First-principles data

crystal & symmetry & method & result \\
\hline
NaTiSe$_2$ & R$\bar{3}$m, No. 166 & PBE & cell volume V (hexagonal axes) 260.6 Å³; number of atoms in the cell 12; volume per atom 21.71 Å³ \\
TiIrRhIn & I$\bar{4}$m2, No. 119 & HSE06 & unit cell volume 123.5 Å³; number of formula units Z 2; volume per atom 15.43 Å³ \\
MgAl2Te4 & R-3m & rev-vdW-DF2 & unit cell volume (hexagonal axes, 21 atoms) 654.9 Å³; volume per atom 31.18 Å³ \\
antimonyl bromide & C2/m, No. 12 & r²SCAN+rVV10 & cell volume V 283.3 Å³; number of atoms in the cell 12 \\
PrSn2 & Cmmm & r²SCAN & unit cell volume (Z = 4) 343.8 Å³; volume per atom 28.65 Å³ \\
Mg2AgCd & Fm-3m & r²SCAN & conventional cell volume (16 atoms) 307.2 Å³ \\
NbTi$_2$ & Fd$\bar{3}$m, No. 227 & r²SCAN & volume of the unit cell (24 atoms) 423.2 Å³; volume per atom 17.63 Å³ \\
perovskite barium metastannate & - & rigid-ion Morse (force field) & conventional cell volume 70.20 Å³; number of formula units Z 1 \\
Hf4Ni4Al2SbAs & I-4 & HSE06 & conventional cell volume (24 atoms) 414.2 Å³ \\
ZnS & P42/mnm & PBE & volume of the conventional unit cell (Z = 4) 169.8 Å³; volume per atom 21.23 Å³ \\
Be$_2$Mg$_5$ZnS$_8$ & C2, No. 5 & PBEsol & unit cell volume 631.7 Å³; number of formula units Z 2 \\
Au$_2$B & P6$_3$/mmc, No. 194 & PET-OMat-S (machine-learned potential) & cell volume V 87.50 Å³; number of atoms in the cell 6 \\